Al2MgY3 (#164) / r2SCAN+rVV10 / a* minus b* in the CIE L*a*b* colour space 0.9